tetragonal Zn2SnSiAs4 (No. 82), Sb substitutional on Sn | r2SCAN with HSE06 band edges | emission width at 300 K (hole capture at charge 0): 0.23 eV
calcium carbonate-IIIb, holes | HSE06 with spin–orbit coupling | Seebeck coefficient at 300 K (doping 1e+18 per cm³): 691 μV/K | Seebeck coefficient at 300 K (doping 1e+19 per cm³): 493 μV/K | Seebeck coefficient at 300 K (doping 1e+20 per cm³): 297 μV/K | Seebeck coefficient at 300 K (doping 1e+21 per cm³): 119 μV/K
tetragonal AgZr6Al (No. 123) | DFT-PBEsol | volume: 20.4 Å³ per atom
Ca5Ga2Bi (I4/mcm) | DFT-r2SCAN | net magnetic moment: 0.12 μB per atom
rhombohedral AlSiP (No. 160) | DFT-r2SCAN | gap slope with pressure: -10.6 meV/GPa | calculated gap slope with log volume: 0.96 eV | calculated least direct gap slope with log volume: -3.43 eV | hydrostatic bulk modulus: 90.6 GPa
CsSnPS4 (Pnma) | r2SCAN+rVV10 | energy above hull: 16 meV/atom | cohesive energy: 3.64 eV/atom | density: 3.61 g/cm³ | formation energy with spin-orbit coupling: -0.770 eV/atom [measured: CsSnPS4 (monoclinic): density = 3.5617 g/cm³ (100 K, calculated from X-ray cell)]
monoclinic RhBi4 (No. 12), neutral Bi vacancy, supercell size: 30 atoms, chemical potential limit: Rh-rich | vdW-DF-cx (remark: doubtful: it includes the strain energy of another functional's geometry) | formation energy: 1.08 eV
monoclinic Y4ZnSeS2 (No. 10) | DFT-r2SCAN | resistivity times mean free path along worst axis: 35.0 ×10⁻¹⁶ Ω m²